DFT results

monoclinic Cs2SiB4O9 in C2 by r²SCAN => hole mass (at 3° from the normal to the bc plane) 6.2 m_e
Mo6PtAg in Pm-3 by GGA-PBEsol => volume 15 Å³ per atom
B2 HoRh(110) grown on trigonal MgAl2C2(0001) by r²SCAN+rVV10 => shortest distance across 2.51 Å, interface dipole 0.43 eV
tetragonal ordered Ta0.8Nb0.2Mn in P4/mmm by r²SCAN => bulk modulus 250 GPa
tetragonal LaAu2Si2 in I4/mmm by MACE-MPA-0 (machine-learned potential) => lowest optical phonon at the zone centre (negative if imaginary) 54.16 cm⁻¹
triclinic CuClI in P-1, (100) surface, 8.1-Å-thick slab by PBEsol+DMFT => largest lasting moment of a d shell in the paramagnet 0.018 μB, largest instantaneous moment of a d shell 0.288 μB
monoclinic CsHSO4 in P21/c by r²SCAN => quadrupole coupling size (H) 0.161 MHz, highest NQR line (H) 0.127 MHz, field gradient Vzz (S) 5.75 ×10²¹ V/m², field gradient's asymmetry (S) 0.45, quadrupole coupling size (S) 9.65 MHz, highest NQR line (S) 4.99 MHz
tetragonal CeMg in P4/mmm, (211) surface, CeMg-terminated, with CeMg beneath by r²SCAN => tensile surface stress averaged over directions 0.3 N/m
monoclinic MgMn3CrO8 in Cm by r²SCAN+U and HSE06 (remark: signs depend on the cell's orientation) => piezoelectric strain coefficient (d31) -1.2 pC/N, piezoelectric strain coefficient (d32) -0.8 pC/N, piezoelectric strain coefficient (d33) 0.7 pC/N, piezoelectric strain coefficient (d35) -0.2 pC/N
wurtz-stannite Cu2ZnSiS4(010) deposited on rhombohedral GeSb2Te4(0001) by r²SCAN+rVV10 with HSE06 band edges => valence offset (film less substrate) -1.12 eV, conduction offset (film less substrate) 1.35 eV
tetragonal AgCu2SbSe4 in I-42m by r²SCAN => volume 24 Å³ per atom
monoclinic Ba5V5O14 in C2/m by r²SCAN+U => mean Bader charge (Ba) 1.59 e, mean Bader charge (V) 1.96 e, mean Bader charge (O) -1.27 e
CoPd2Se2 in Ibam, (101) surface, ending in Pd over Se by r²SCAN => work function 5.1 eV
tetragonal CuHgSe2 in I-42d by HSE => density 7.16 g/cm³, energy above competing phases 98 meV/atom
trigonal LaPtAlO6 in P312, 300 K by r²SCAN => median free path (heat carriers) 16 nm, median speed (heat carriers) 2.5 km/s, median lifetime (heat carriers) 6.6 ps
monoclinic Mg2CdTe3 in Cc, Va_Te defect, on the 4a site, fractional coordinates 0.37, 0.09, 0.12 by DD-RSH-CAM (remark: further charges may be stable) => transition level above valence band (+2/0) 1.67 eV, transition level below conduction band (+2/0) 1.63 eV, transition level above valence band (0/-2) 2.70 eV, transition level below conduction band (0/-2) 0.60 eV
Fe2Ni9Ir in P4/mmm by r²SCAN => magnetic moment 1.2 μB per atom
CsZnGaF6 in Imma by HSE => calculated least direct gap 6.50 eV, calculated band gap with spin-orbit coupling 6.50 eV
CuMn2O4 in Imma by r²SCAN+U => nearest neighbours (Mn–O) 1.92 Å, nearest neighbours (Cu–O) 2.01 Å
monoclinic Mg2O in P21/m by r²SCAN => volume 14 Å³ per atom
triclinic ordered In0.5Ga1.5O3 in P-1 by GW (G0W0 from r²SCAN) => calculated band gap 4.4 eV; vs measured: In0.5Ga1.5O3 (alloy): band gap = 4.55 eV (film)
Sr3ScRhO6 in R-3c, at 300 K by r²SCAN => cubic forces at classical thermal displacements percent of harmonic 14, four phonon percent of heat carrying phonons scattering 6, tunnelling percent of conductivity 7
triclinic Fe3Al2Si3 in P-1, Va_Si^{0} defect, Wyckoff 2i, x = 0.28, y = 0.04, z = 0.53, silicon-rich growth by r²SCAN => unrelaxed formation energy 2.68 eV, change of net moment 1.9 μB
HfPtSi in Pnma by r²SCAN with spin–orbit coupling (remark: The undoped crystal's own electrons and holes change the coefficient by 10 μV/K or more up to 10²⁰ per cm³ at 300 K, up to 10²¹ at 600 K and up to 10²¹ at 900 K, and the second set's often at heavier doping and lower temperature too. Those values, of which some even have their sign reversed, hang on the overlap, and on giving electrons and holes the same relaxation time. HSE06 gives these bands no gap) => undoped Seebeck coefficient (300 K) -5 μV/K, undoped Seebeck coefficient (600 K) -8 μV/K, undoped Seebeck coefficient (900 K) -19 μV/K
orthorhombic Pb2HgSnS4 in Pmm2 by GGA-PBEsol => calculated band gap 0.0 eV
La3Ni2 in C2/m by r²SCAN => formation energy -0.2 eV per atom
monoclinic ThSnTe3 in P21/m by MACE-MPA-0 (machine-learned potential) => shear modulus (Hill average) 19.71 GPa, Young's modulus (Hill average) 50.10 GPa, Poisson's ratio (Hill average) 0.271, longitudinal speed of sound in a polycrystal 2.982 km/s, transverse speed of sound in a polycrystal 1.672 km/s, elastic Debye temperature 170.1 K
tetragonal V2In in I4/mmm, +3% [001] uniaxial strain, lateral dimensions fixed by optB88-vdW => density of states within about 0.2 eV of the Fermi level 0.745 states/eV per atom, mean Fermi velocity 3.427 10⁵ m/s, energy relative to the unstrained cell 7.851 meV/atom, uniaxial stress, positive in tension 5.171 GPa
rutile PtO2 in P42/mnm by r²SCAN => magnetic moment 0.0 μB per atom
orthorhombic Sr3PtAu2 in Cmmm by r²SCAN => resistivity times mean free path along worst axis 15.4 ×10⁻¹⁶ Ω m²
amorphous Si2N2O, F on O's site, mean over sites by r²SCAN (remark: the same calculation in HSE06 failed its lab check in oxides; a learned potential made the glass) => transition level above valence band (+1/0) 2.24 eV, transition level above valence band (0/-1) 2.08 eV, transition level above valence band (+1/-1) 2.16 eV
Zr6MnRu3Al2O2 in P4mm by PBEsol+DMFT at 600 K with a fixed double counting => magnetic ions' share of the states at the poorer edge of the gap by DMFT, taken as 0 if there is no gap or a wide band sets it 0.00 %